At the r²SCAN level, HfNbN2 in P-6m2 (3 + 3 superlattice) shows a density of 11.18 g/cm³, a mean distance to the nearest neighbour of 2.228 Å, a lattice constant a of 3.054 Å, a lattice constant c of 16.52 Å, a mean distance from Nb to its 6 nearest neighbours of 2.231 Å and a mean distance from Hf to its 6 nearest neighbours of 2.243 Å.